NbCoAl [Cmcm] by DFT (r2SCAN) => magnetic moment 1.79 μB/formula unit
F₂FeO₂Sr₂ [I4/mmm] by MS-B86bl (remark: another spin order may be lower) => magnetic moment 3.61 μB/formula unit
Pt3Te8 [R-3] by DFT (r2SCAN) => magnetic moment 0.00 μB/formula unit
Ba₂₄F₂₃LiN₈ [Cm] by r2SCANh => magnetic moment 0.00 μB/formula unit
C₃GaHf₂Ta₂ [P6₃/mmc] by DFT (r2SCAN) => magnetic moment 0.00 μB/formula unit
Fe₅Ge [Cmmm] by DFT (LDA) => magnetic moment 10.44 μB/formula unit
AgLiTe₄Y₂ [P3m1] by r2SCAN+rVV10 => magnetic moment 0.00 μB/formula unit
ZrSn3O8 [Cmmm] by DFT (r2SCAN) => magnetic moment 0.00 μB/formula unit
Bi₂MgSe₄ [R3̄m] by r2SCAN+rVV10 => magnetic moment 0.00 μB/formula unit
KBiHfS4 [Pmma] by DFT (r2SCAN) => magnetic moment 0.00 μB/formula unit
Ca4AuSb3 [I-42d] by DFT (r2SCAN) => magnetic moment 0.00 μB/formula unit
strontium chromium rhenium oxide [Fm3̄m] by DFT (r2SCAN) => magnetic moment 1.0 μB/formula unit
Cu₃Pt₄Sn [I4/mmm] by DFT (r2SCAN) => magnetic moment 0.00 μB/formula unit
CrHfN₄Zr₂ [P4mm] by LAK (remark: not the ground state) => magnetic moment 3.12 μB/formula unit
IrLa₂O₆ [P2₁/c] by DFT (r2SCAN) (remark: the magnetic order is undecided) => magnetic moment 2.55 μB/formula unit
CsMgAsO₄·6H₂O [F4̄3m] by r2SCAN+rVV10 => magnetic moment 0.00 μB/formula unit